Computed values

Task: estimate the r2SCAN+rVV10 with HSE06 band edges result for Au vacancy in Au(SeO3)Cl (P-1) (site 1a at 0 0 0) (remark: further charges may be stable).
Answer: zero-phonon line for electron capture in charge state 0 1.47 eV, reorganization energy for electron capture by the q = 0 defect 0.41 eV, average vibrational quantum for electron capture by a centre of charge 0 55 meV, PL peak position for radiative electron capture by the 0 charge state 1.06 eV and photoluminescence linewidth at 300 K for recombination of a conduction-band electron with the defect in charge state 0 0.40 eV

Task: estimate the r2SCAN+rVV10 with HSE06 band edges result for a tin vacancy in 4H-stannic sulfide.
Answer: zero-phonon line for electron capture in charge state +1 1.17 eV, reorganization energy for electron capture by the q = +1 defect 0.72 eV, average vibrational quantum for electron capture by a centre of charge +1 18 meV, lower bound to the Huang-Rhys S factor for electron capture at a centre in charge state +1 39.8 and classical activation energy for non-radiative electron capture by a centre of charge +1 0.07 eV

Task: estimate the r2SCAN with HSE06 band edges result for Sn on Bi's site in Ba2BiSbO6 (R-3).
Answer: ZPL for capture of a valence-band hole (initial charge state -1) 2.00 eV, relaxation energy for hole capture in charge state -1 0.83 eV, average vibrational quantum for hole capture by a center of charge -1 56 meV, lower limit on the Huang–Rhys factor for hole capture by a center of charge -1 14.8 and vertical emission energy for radiative hole capture by the -1 state 1.17 eV

Q: What does r2SCAN with HSE06 band edges give for O on P's site in Be2SnGeP4 (I-4)?
A: The zero-phonon line for electron capture in charge state 0 is 0.92 eV, the reorganization energy for electron capture by the q = 0 defect is 0.55 eV, the average vibrational quantum for electron capture by a centre of charge 0 is 27 meV, the lower bound to the Huang-Rhys S factor for electron capture at a centre in charge state 0 is 20.2 and the classical activation energy for non-radiative electron capture by a centre of charge 0 is 0.06 eV.

Q: What does r2SCAN with HSE06 band edges give for N on O's site in Pr5Si2O8(SeO3)3F (P-1) (site 2i at 0.36 0.67 0.09)?
A: The zero-phonon line for electron capture in charge state 0 is 3.59 eV, the reorganization energy for electron capture by the q = 0 defect is 0.93 eV, the average vibrational quantum for electron capture by a centre of charge 0 is 51 meV, the lower bound to the Huang-Rhys S factor for electron capture at a centre in charge state 0 is 18.3, the classical activation energy for non-radiative electron capture by a centre of charge 0 is 1.89 eV and the PL peak position for radiative electron capture by the 0 charge state is 2.66 eV.

Task: estimate the r2SCAN+rVV10 with HSE06 band edges result for a hydrogen interstitial in orpiment (arsenious sulfide) (P21/c, No. 14).
Answer: zero-phonon line for electron capture in charge state 0 1.40 eV, reorganization energy for electron capture by the q = 0 defect 0.55 eV, average vibrational quantum for electron capture by a centre of charge 0 46 meV, lower bound to the Huang-Rhys S factor for electron capture at a centre in charge state 0 12.1, classical activation energy for non-radiative electron capture by a centre of charge 0 0.33 eV and PL peak position for radiative electron capture by the 0 charge state 0.85 eV

Task: estimate the r2SCAN+rVV10 with HSE06 band edges result for N on Se's site in ZnIn2Se2S2 (P1) (site 1a at 0.13 0.64 0.73).
Answer: zero-phonon line for electron capture in charge state 0 1.15 eV, reorganization energy for electron capture by the q = 0 defect 0.50 eV, average vibrational quantum for electron capture by a centre of charge 0 27 meV, lower bound to the Huang-Rhys S factor for electron capture at a centre in charge state 0 18.5, classical activation energy for non-radiative electron capture by a centre of charge 0 0.21 eV and PL peak position for radiative electron capture by the 0 charge state 0.65 eV

Q: What does r2SCAN+rVV10 with HSE06 band edges give for an oxygen self-interstitial in I1 K3 O1 (Pm-3m, No. 221) (remark: further charges may be stable)?
A: The ZPL for capture of a valence-band hole (initial charge state -1) is 1.84 eV and the relaxation energy for hole capture in charge state -1 is 1.97 eV.

Task: estimate the r2SCAN with HSE06 band edges result for an oxygen vacancy in ordered Mg0.75Zn0.25O (Pm-3m, No. 221) (3d position, fractional coordinates 0.5, 0, 0) (remark: further charges may be stable).
Answer: zero-phonon line for electron capture in charge state +2 2.25 eV, reorganization energy for electron capture by the q = +2 defect 1.07 eV, average vibrational quantum for electron capture by a centre of charge +2 59 meV, lower bound to the Huang-Rhys S factor for electron capture at a centre in charge state +2 18.2, classical activation energy for non-radiative electron capture by a centre of charge +2 0.32 eV and PL peak position for radiative electron capture by the +2 charge state 1.17 eV

Task: estimate the r2SCAN with HSE06 band edges result for Li on Mg's site in BiMgVO5 (P21/c).
Answer: zero-phonon line for electron capture in charge state 0 3.50 eV, reorganization energy for electron capture by the q = 0 defect 1.39 eV, average vibrational quantum for electron capture by a centre of charge 0 49 meV, lower bound to the Huang-Rhys S factor for electron capture at a centre in charge state 0 28.5, classical activation energy for non-radiative electron capture by a centre of charge 0 0.80 eV and PL peak position for radiative electron capture by the 0 charge state 2.11 eV

Task: estimate the r2SCAN with HSE06 band edges result for a tungsten vacancy in cation-ordered wurtzite Zn3WN4 (remark: further charges may be stable).
Answer: ZPL for capture of a valence-band hole (initial charge state +1) 2.06 eV, relaxation energy for hole capture in charge state +1 0.84 eV, average vibrational quantum for hole capture by a center of charge +1 81 meV, lower limit on the Huang–Rhys factor for hole capture by a center of charge +1 10.4, classical NMP hole-capture barrier (initial charge state +1) 0.44 eV and vertical emission energy for radiative hole capture by the +1 state 1.22 eV

Q: What does r2SCAN with HSE06 band edges give for F on O's site in Mg3(BO3)F3 (P63/m)?
A: The ZPL for capture of a valence-band hole (initial charge state -1) is 5.01 eV, the relaxation energy for hole capture in charge state -1 is 2.20 eV, the average vibrational quantum for hole capture by a center of charge -1 is 100 meV, the lower limit on the Huang–Rhys factor for hole capture by a center of charge -1 is 22.0, the classical NMP hole-capture barrier (initial charge state -1) is 0.89 eV and the vertical emission energy for radiative hole capture by the -1 state is 2.81 eV.

Q: What does r2SCAN with HSE06 band edges give for a hydrogen interstitial in Cu2 Mg1 S4 Ti1 (I-42m, No. 121)?
A: The ZPL for capture of a valence-band hole (initial charge state -1) is 1.15 eV, the relaxation energy for hole capture in charge state -1 is 0.21 eV, the vertical emission energy for radiative hole capture by the -1 state is 0.94 eV and the photoluminescence linewidth at 300 K for recombination of a valence-band hole with the defect in charge state -1 is 0.32 eV.

Task: estimate the r2SCAN+rVV10 with HSE06 band edges result for Se vacancy in Sr4Se3S (R-3m) (site 6c at 0 0 0.25) (remark: further charges may be stable).
Answer: zero-phonon line for electron capture in charge state +2 1.73 eV, reorganization energy for electron capture by the q = +2 defect 0.50 eV, average vibrational quantum for electron capture by a centre of charge +2 19 meV, lower bound to the Huang-Rhys S factor for electron capture at a centre in charge state +2 26.2, classical activation energy for non-radiative electron capture by a centre of charge +2 0.76 eV and PL peak position for radiative electron capture by the +2 charge state 1.23 eV

Task: estimate the r2SCAN with HSE06 band edges result for an yttrium self-interstitial in Ag1 Se2 Y1 (P212121, No. 19) (remark: further charges may be stable; From another starting structure this defect rearranged the whole cell, so a lower form exists, its energies are upper limits, and its levels may be wrong).
Answer: ZPL for capture of a valence-band hole (initial charge state +2) 1.39 eV, relaxation energy for hole capture in charge state +2 0.20 eV, vertical emission energy for radiative hole capture by the +2 state 1.19 eV and photoluminescence linewidth at 300 K for recombination of a valence-band hole with the defect in charge state +2 0.24 eV

Q: What does r2SCAN with HSE06 band edges give for Sr on Zn's site in Sr9Cu2Zn4O14 (C2/m) (site 4i at 0.4 0 0.46)?
A: The zero-phonon line for electron capture in charge state +1 is 2.87 eV, the reorganization energy for electron capture by the q = +1 defect is 0.79 eV, the average vibrational quantum for electron capture by a centre of charge +1 is 53 meV, the lower bound to the Huang-Rhys S factor for electron capture at a centre in charge state +1 is 14.9, the classical activation energy for non-radiative electron capture by a centre of charge +1 is 1.38 eV and the PL peak position for radiative electron capture by the +1 charge state is 2.08 eV.

Q: What does r2SCAN with HSE06 band edges give for titanium incorporated on the aluminum sublattice in titanite-type CaAlSiO4F?
A: The ZPL for capture of a valence-band hole (initial charge state 0) is 3.73 eV, the relaxation energy for hole capture in charge state 0 is 1.25 eV, the average vibrational quantum for hole capture by a center of charge 0 is 87 meV, the lower limit on the Huang–Rhys factor for hole capture by a center of charge 0 is 14.3, the classical NMP hole-capture barrier (initial charge state 0) is 1.24 eV and the vertical emission energy for radiative hole capture by the 0 state is 2.48 eV.

Q: What does r2SCAN with HSE06 band edges give for niobium incorporated on the hafnium sublattice in hafnium oxysulfide (P213, No. 198)?
A: The ZPL for capture of a valence-band hole (initial charge state 0) is 2.13 eV, the relaxation energy for hole capture in charge state 0 is 0.48 eV, the average vibrational quantum for hole capture by a center of charge 0 is 59 meV, the lower limit on the Huang–Rhys factor for hole capture by a center of charge 0 is 8.2, the classical NMP hole-capture barrier (initial charge state 0) is 1.42 eV and the vertical emission energy for radiative hole capture by the 0 state is 1.65 eV.

Q: What does r2SCAN+rVV10 with HSE06 band edges give for antisite molybdenum on the sulfur sublattice in 2H-moly disulfide (P63/mmc, No. 194) (remark: The perfect crystal gains by a distortion that a defect or a carrier set off in another calculation, so it is probably unstable at 0 K, and these numbers are for the undistorted form)?
A: The zero-phonon line for electron capture in charge state +1 is 0.93 eV, the reorganization energy for electron capture by the q = +1 defect is 0.07 eV, the PL peak position for radiative electron capture by the +1 charge state is 0.86 eV and the photoluminescence linewidth at 300 K for recombination of a conduction-band electron with the defect in charge state +1 is 0.14 eV.

Q: What does r2SCAN with HSE06 band edges give for antisite nitrogen on the gallium sublattice in gallium mononitride?
A: The ZPL for capture of a valence-band hole (initial charge state 0) is 1.94 eV, the relaxation energy for hole capture in charge state 0 is 0.50 eV, the average vibrational quantum for hole capture by a center of charge 0 is 60 meV, the lower limit on the Huang–Rhys factor for hole capture by a center of charge 0 is 8.4, the classical NMP hole-capture barrier (initial charge state 0) is 1.04 eV and the vertical emission energy for radiative hole capture by the 0 state is 1.44 eV.

Task: estimate the HSE06 hybrid DFT result for W on Ti's site in tetragonal BaTiO3 (P4mm) (remark: further charges may be stable; By its imaginary polar vibration the perfect crystal would distort at 0 K, and these numbers are for the undistorted form).
Answer: ZPL for capture of a valence-band hole (initial charge state +1) 2.89 eV, relaxation energy for hole capture in charge state +1 0.85 eV, average vibrational quantum for hole capture by a center of charge +1 82 meV, lower limit on the Huang–Rhys factor for hole capture by a center of charge +1 10.3, classical NMP hole-capture barrier (initial charge state +1) 1.24 eV and vertical emission energy for radiative hole capture by the +1 state 2.05 eV

Task: estimate the r2SCAN with HSE06 band edges result for a lanthanum vacancy in rubidium lanthanum tungstate (C2/m, No. 12) (remark: further charges may be stable).
Answer: zero-phonon line for electron capture in charge state -2 3.48 eV, reorganization energy for electron capture by the q = -2 defect 1.32 eV, average vibrational quantum for electron capture by a centre of charge -2 60 meV, lower bound to the Huang-Rhys S factor for electron capture at a centre in charge state -2 22.0, classical activation energy for non-radiative electron capture by a centre of charge -2 0.88 eV and PL peak position for radiative electron capture by the -2 charge state 2.16 eV

Task: estimate the r2SCAN+rVV10 with HSE06 band edges result for fluorine incorporated on the tellurium sublattice in Au3 Nb1 Te4 (P-43m, No. 215).
Answer: ZPL for capture of a valence-band hole (initial charge state 0) 0.92 eV, relaxation energy for hole capture in charge state 0 0.31 eV, average vibrational quantum for hole capture by a center of charge 0 24 meV, classical NMP hole-capture barrier (initial charge state 0) 0.31 eV, vertical emission energy for radiative hole capture by the 0 state 0.61 eV and photoluminescence linewidth at 300 K for recombination of a valence-band hole with the defect in charge state 0 0.31 eV

Q: What does r2SCAN with HSE06 band edges give for an oxygen self-interstitial in Nb2 O15 P4 (P21, No. 4) (remark: further charges may be stable)?
A: The zero-phonon line for electron capture in charge state +1 is 3.10 eV, the reorganization energy for electron capture by the q = +1 defect is 1.52 eV, the average vibrational quantum for electron capture by a centre of charge +1 is 90 meV, the lower bound to the Huang-Rhys S factor for electron capture at a centre in charge state +1 is 16.9, the classical activation energy for non-radiative electron capture by a centre of charge +1 is 0.41 eV and the PL peak position for radiative electron capture by the +1 charge state is 1.57 eV.

Q: What does r2SCAN with HSE06 band edges give for lithium incorporated on the beryllium sublattice in ordered BeTe0.5Se0.5 (I-42d, No. 122) (remark: further charges may be stable)?
A: The zero-phonon line for electron capture in charge state 0 is 2.46 eV.

Q: What does r2SCAN with HSE06 band edges give for lead incorporated on the bismuth sublattice in B3 Bi1 F12 (P63/m, No. 176)?
A: The zero-phonon line for electron capture in charge state 0 is 6.03 eV, the reorganization energy for electron capture by the q = 0 defect is 1.54 eV, the average vibrational quantum for electron capture by a centre of charge 0 is 85 meV, the lower bound to the Huang-Rhys S factor for electron capture at a centre in charge state 0 is 18.2, the classical activation energy for non-radiative electron capture by a centre of charge 0 is 3.27 eV and the PL peak position for radiative electron capture by the 0 charge state is 4.49 eV.

Task: estimate the r2SCAN+rVV10 with HSE06 band edges result for a tungsten vacancy in ordered W0.5Mo0.5S2 (P-3m1, No. 164).
Answer: ZPL for capture of a valence-band hole (initial charge state -2) 0.70 eV, relaxation energy for hole capture in charge state -2 0.08 eV, average vibrational quantum for hole capture by a center of charge -2 26 meV, lower limit on the Huang–Rhys factor for hole capture by a center of charge -2 3.1, classical NMP hole-capture barrier (initial charge state -2) 1.20 eV and vertical emission energy for radiative hole capture by the -2 state 0.62 eV

Q: What does r2SCAN+rVV10 with HSE06 band edges give for bromine incorporated on the selenium sublattice in Se1 Te1 (P1, No. 1) (1a (0.5, 0.23, 0.68)) (remark: further charges may be stable)?
A: The ZPL for capture of a valence-band hole (initial charge state 0) is 0.73 eV, the relaxation energy for hole capture in charge state 0 is 0.35 eV, the average vibrational quantum for hole capture by a center of charge 0 is 10 meV, the lower limit on the Huang–Rhys factor for hole capture by a center of charge 0 is 36.1, the classical NMP hole-capture barrier (initial charge state 0) is 0.10 eV and the vertical emission energy for radiative hole capture by the 0 state is 0.38 eV.

Q: What does r2SCAN with HSE06 band edges give for interstitial Hf in HfSiO4 (I41/amd)?
A: The zero-phonon line for electron capture in charge state +4 is 4.08 eV, the average vibrational quantum for electron capture by a centre of charge +4 is 52 meV and the photoluminescence linewidth at 300 K for recombination of a conduction-band electron with the defect in charge state +4 is 0.78 eV.

Task: estimate the r2SCAN with HSE06 band edges result for iron incorporated on the vanadium sublattice in zircon-type bismuth vanadium tetraoxide (remark: further charges may be stable).
Answer: zero-phonon line for electron capture in charge state +1 2.34 eV, reorganization energy for electron capture by the q = +1 defect 0.81 eV, average vibrational quantum for electron capture by a centre of charge +1 76 meV, lower bound to the Huang-Rhys S factor for electron capture at a centre in charge state +1 10.6, classical activation energy for non-radiative electron capture by a centre of charge +1 0.73 eV and PL peak position for radiative electron capture by the +1 charge state 1.54 eV

Q: What does r2SCAN with HSE06 band edges give for promethium incorporated on the magnesium sublattice in geikielite (magnesium titanium trioxide) (R-3, No. 148) (remark: further charges may be stable)?
A: The ZPL for capture of a valence-band hole (initial charge state 0) is 4.21 eV, the relaxation energy for hole capture in charge state 0 is 0.98 eV, the average vibrational quantum for hole capture by a center of charge 0 is 72 meV, the lower limit on the Huang–Rhys factor for hole capture by a center of charge 0 is 13.6, the classical NMP hole-capture barrier (initial charge state 0) is 2.64 eV and the vertical emission energy for radiative hole capture by the 0 state is 3.22 eV.

Q: What does r2SCAN with HSE06 band edges give for antisite fluorine on the oxygen sublattice in topaz-type Al2GeO4F2 (4c site (0.03, 0.25, 0.28))?
A: The ZPL for capture of a valence-band hole (initial charge state 0) is 4.88 eV, the relaxation energy for hole capture in charge state 0 is 2.13 eV, the average vibrational quantum for hole capture by a center of charge 0 is 67 meV, the lower limit on the Huang–Rhys factor for hole capture by a center of charge 0 is 31.7, the classical NMP hole-capture barrier (initial charge state 0) is 0.89 eV and the vertical emission energy for radiative hole capture by the 0 state is 2.75 eV.